Formula	Space group	Method	Result
MgSn5	P-62m	AM05	unit cell volume 151.6 Å³; number of formula units Z 1; volume per atom 25.27 Å³
Zn2HfGeO6	R3	WC	unit cell volume (hexagonal axes) 316.3 Å³; number of formula units Z 3